Simulation summary

Q: What does HSE06 + SOC give for p-type transport in F13Na5Zr2 in No. 12 (remark: The holes are so heavy that they may hop rather than move in bands, which the calculation assumes)?
A: The thermoelectric power (TEP) at 300 K with doping of 1e+18 per cubic centimetre is 784 μV/K, the thermoelectric power (TEP) at 300 K with doping of 1e+19 per cubic centimetre is 586 μV/K, the thermoelectric power (TEP) at 300 K with doping of 1e+20 per cubic centimetre is 387 μV/K and the thermoelectric power (TEP) at 300 K with doping of 1e+21 per cubic centimetre is 186 μV/K.

Q: What does r²SCAN give for Rb4PbPa3O12 in Im-3m?
A: The occupation n_4p per Rb atom is 5.9, the DOS-weighted average of E − EF over occupied Rb 4p states is -8.69 eV, the occupation n_6s per Pb atom is 1.0, the DOS-weighted average of E − EF over occupied Pb 6s states is -6.47 eV, the occupation n_6p per Pb atom is 0.9 and the DOS-weighted average of E − EF over occupied Pb 6p states is -2.96 eV.